Computed values

Within rev-vdW-DF2, WSCl (F-43m) is found to have a total magnetic moment per formula unit of 0.00 μB.
Within r2SCAN+rVV10, CaPbFe2O6 (Fm-3m) is found to have a total magnetic moment per formula unit of 7.61 μB.
MnNF (Pmn2_1) was studied in LDA, where its total magnetic moment per formula unit equals 0.00 μB.
Zr4Ga5 (I4/mmm) was studied in r2SCAN, where its total magnetic moment per formula unit equals 0.00 μB.
Within mBJ, lithium chromium oxide (C2/m) is found to have a total magnetic moment per formula unit of 0.00 μB.
TmPt2Cd (Fm-3m) was studied in PBE (remark: 4f moments left out), where its total magnetic moment per formula unit equals 0.00 μB.
CoMo17N36 (R3m) was studied in r2SCAN (remark: the magnetic order is undecided), where its total magnetic moment per formula unit equals 0.00 μB.
AgCdVO4 (Pnma) was studied in r2SCAN, where its total magnetic moment per formula unit equals 0.01 μB.
Within r2SCANh, SrTaO2N (Pmc21) is found to have a total magnetic moment per formula unit of 0.00 μB.
KSrBiHfO6 (F-43m) was studied in r2SCAN, where its total magnetic moment per formula unit equals 0.00 μB.
alpha-lead tetrafluorostannate was studied in r2SCAN+rVV10, where its total magnetic moment per formula unit equals 0.00 μB.
CaY3Au6 (P4/mmm) was studied in r2SCAN, where its total magnetic moment per formula unit equals 0.00 μB.
Within r2SCAN, CuMg2InSe4 (Pmn2_1) is found to have a total magnetic moment per formula unit of 0.00 μB.
NiAs-type titanium monoantimonide was studied in PBE, where its total magnetic moment per formula unit equals 0.00 μB.
Within r2SCAN, Nb2MoZn6 (Cmc21) is found to have a total magnetic moment per formula unit of 0.00 μB.
VSn2PtS8 (P2/m) was studied in HSE06 (remark: doubtful: the run may have ended in a false, metastable or unconverged electronic or spin state; another spin order may be lower), where its total magnetic moment per formula unit equals 1.00 μB.
Hf4CN3 (R-3m) was studied in r2SCAN, where its total magnetic moment per formula unit equals 0.00 μB.
Within r2SCAN+U, SrCu(SeO4)2 (P-1) is found to have a total magnetic moment per formula unit of 1.00 μB.
Within r2SCAN, Al4GeC4 (P6_3mc) is found to have a total magnetic moment per formula unit of 0.00 μB.
Within r2SCAN, Ba2SnS3F2 (Pnma) is found to have a total magnetic moment per formula unit of 0.00 μB.
Within r2SCAN+rVV10, Pb2PdCl6 (P-1) is found to have a total magnetic moment per formula unit of 0.00 μB.
Within r2SCAN, VMnP2 (Pmc2_1) (remark: the magnetic order is undecided) is found to have a total magnetic moment per formula unit of 1.87 μB.
Within r2SCAN, Na22Ge4S9 (P1) is found to have a total magnetic moment per formula unit of 0.00 μB.
neodymium cuprate (I4/mmm) was studied in HSE06 (remark: other calculations of this phase find no net moment), where its total magnetic moment per formula unit equals 5.96 μB.
Within r2SCAN, TbInGe2O7 (C2/c) (remark: 4f moments left out) is found to have a total magnetic moment per formula unit of 0.00 μB.
Within r2SCAN, NdNiSi3 (I4mm) (remark: another spin order may be lower) is found to have a total magnetic moment per formula unit of 3.24 μB.
Sr2Zn2MnF12 (P-1) was studied in PBE+U (remark: another spin order may be lower), where its total magnetic moment per formula unit equals 2.99 μB.
Within WC, Ce3InO (Pm-3m) (remark: another spin order may be lower) is found to have a total magnetic moment per formula unit of 1.34 μB.
Within r2SCAN, Y36W5SeO72 (P-1) is found to have a total magnetic moment per formula unit of 0.00 μB.
AuCrS4 (P2/m) was studied in r2SCAN, where its total magnetic moment per formula unit equals 0.00 μB.
Ni6GaAl (P4/mmm) was studied in r2SCAN, where its total magnetic moment per formula unit equals 1.80 μB.
FeSnF6 (R-3) was studied in HSE06 (remark: other calculations of this phase find no net moment), where its total magnetic moment per formula unit equals 4.0 μB.